Formula	Space group	Method	Remark	Result
CdGe2Br6	P-3m1	DFT (LDA)	-	volume of the unit cell 246.5 Å³; number of atoms in the cell 9; volume per atom 27.39 Å³
ReBeB	Pnma	DFT-PBE	-	cell volume (12 atoms) 110.4 Å³; volume per atom 9.200 Å³
KBrO4	I41/a	DFT-HSE06	-	volume of the unit cell 410.9 Å³; number of formula units Z 4
TiHfLaLiO6	F-43m	DFT-r2SCAN	-	unit-cell volume 498.8 Å³; number of atoms in the cell 40
RhCuAs	P-62m	PET-OMat-S (machine-learned potential)	-	unit-cell volume (9 atoms) 132.1 Å³; volume per atom 14.68 Å³
PtMn2Ge	P4/mmm	DFT-r2SCAN	-	unit cell volume 59.08 Å³; number of atoms in the cell 4; volume per atom 14.77 Å³
SnCr6Si	P3	PET-OMat-S (machine-learned potential)	-	volume of the unit cell (24 atoms) 302.2 Å³; volume per atom 12.59 Å³
nitratine (NaNO3)	R-3c	DFT-PBEsol	-	unit-cell volume (hexagonal axes, 30 atoms) 372.4 Å³
InBiF6	R-3	DFT-PBEsol	doubtful: it relaxed to a cell whose proportions differ from the given one's by over 8%	cell volume V (hexagonal axes) 427.5 Å³; number of formula units Z 3
MoIrGeSi	P4mm	r²SCAN+SOC	-	unit cell volume (4 atoms) 55.96 Å³
Ta3Nb3C2N4	Cm	DFT-PBE	-	unit cell volume (24 atoms) 282.8 Å³
Sr2Ca2As2O	I4/mmm	r²SCAN+rVV10	-	unit-cell volume 339.8 Å³; number of formula units Z 2; volume per atom 24.27 Å³